## cubic rubidium borohydride (space group F$\bar{4}$3m)
r²SCAN+rVV10 results
unit cell volume: 323.0 Å³
number of formula units Z: 4

## cadmium thioaluminate (space group I4/m)
mBEEF results
unit cell volume: 341.6 Å³
number of formula units Z: 2
volume per atom: 24.40 Å³

## W$_2$CoAl$_3$ (space group R$\bar{3}$m)
r²SCAN results
unit cell volume (hexagonal axes, Z = 3): 243.6 Å³

## silicon-III
spline MEAM (force field) results
unit cell volume (16 atoms): 275.3 Å³

## CdHg$_4$Te$_5$ (space group Imm2)
r²SCAN results
unit cell volume (20 atoms): 709.3 Å³

## PtNiCu$_2$ (space group C2/m)
PET-OMat-S (machine-learned potential) results
unit cell volume: 100.6 Å³
number of atoms in the cell: 8

## NaLi$_2$Au$_3$C$_6$ (space group R32)
MS2 results
unit cell volume (hexagonal axes): 627.1 Å³
number of formula units Z: 3

## TiVSi$_2$ (space group Immm)
PET-OMat-S (machine-learned potential) results
unit cell volume (8 atoms): 110.6 Å³
volume per atom: 13.83 Å³

## ZnCdSb$_2$O$_7$ (space group Imma)
MACE-MPA-0 (machine-learned potential) results
unit cell volume: 547.9 Å³
number of atoms in the cell: 44
volume per atom: 12.45 Å³

## PtPd3 (space group Cmmm)
EAM (force field) results
unit cell volume: 116.9 Å³
number of formula units Z: 2

## magnesium molybdate (space group I4$_1$/amd)
r²SCAN results
unit cell volume: 300.2 Å³
number of formula units Z: 4

## LaPtAl2Ge (space group I4mm)
GGA-PBE results
unit cell volume: 203.0 Å³
number of formula units Z: 2

## NaBrF$_6$ (space group R$\bar{3}$m)
HSE results
unit cell volume (hexagonal axes): 380.2 Å³
number of formula units Z: 3
volume per atom: 15.84 Å³

## CuPt$_3$CrS$_5$ (space group P3m1)
r²SCAN+rVV10 results
unit cell volume: 173.8 Å³
number of atoms in the cell: 10

## NiCu$_2$ (space group Cmmm)
PET-OMat-S (machine-learned potential) results
unit cell volume: 136.5 Å³
number of formula units Z: 4

## Hg$_4$SSe$_3$ (space group P3m1)
GGA-PBEsol results
unit cell volume: 225.2 Å³
number of atoms in the cell: 8
volume per atom: 28.15 Å³

## KNa4I5 (space group Immm)
AM05 results
unit cell volume: 734.4 Å³
number of formula units Z: 2

## Sc$_4$Al$_3$Cu (space group Im$\bar{3}$m)
r²SCAN results
unit cell volume: 301.9 Å³
number of formula units Z: 2

## Ir$_2$Rh$_3$Pt$_2$ (space group C2/m)
HSE12s results
unit cell volume: 195.4 Å³
number of formula units Z: 2
volume per atom: 13.96 Å³

## BaMg$_2$AgGa (space group I4mm)
r²SCAN results
unit cell volume: 262.7 Å³
number of atoms in the cell: 10
volume per atom: 26.27 Å³

## BaLaS$_2$ (space group R$\bar{3}$m)
r²SCAN results
unit cell volume (hexagonal axes): 344.4 Å³
number of atoms in the cell: 12
volume per atom: 28.70 Å³

## K$_2$Be$_2$AsBi (space group P$\bar{6}$m2)
GGA-PBEsol results
unit cell volume: 153.8 Å³
number of formula units Z: 1
volume per atom: 25.63 Å³

## ZrTiSi$_2$ (space group Pmc2$_1$)
PET-OMat-S (machine-learned potential) results
unit cell volume: 131.6 Å³
number of formula units Z: 2

## β-germanium telluride
LDA results
unit cell volume: 203.8 Å³
number of atoms in the cell: 8

## K$_2$CdTe$_2$ (space group Ibam)
r²SCAN+rVV10 results
unit cell volume (20 atoms): 749.6 Å³

## Ba5Nb2O10 (space group C2221)
r²SCAN results
unit cell volume (68 atoms): 1170 Å³

## RbAuSe (space group Cmcm)
r²SCAN+rVV10 results
unit cell volume: 375.6 Å³
number of atoms in the cell: 12
volume per atom: 31.30 Å³

## fcc calcium (space group Fm$\bar{3}$m)
MS2 results
unit cell volume: 169.0 Å³
number of atoms in the cell: 4

## Na$_2$CdPb (space group P6$_3$/mmc)
r²SCAN results
unit cell volume (8 atoms): 229.0 Å³
volume per atom: 28.62 Å³

## Rh$_3$Sn (space group I4/mmm)
r²SCAN results
unit cell volume: 121.3 Å³
number of formula units Z: 2

## Cd4HgTe5 (space group Imm2)
LDA results
unit cell volume: 665.9 Å³
number of atoms in the cell: 20

## Ba$_3$SrNb$_2$O$_9$ (space group P$\bar{3}$m1)
r²SCAN results
unit cell volume (Z = 1): 235.1 Å³
volume per atom: 15.67 Å³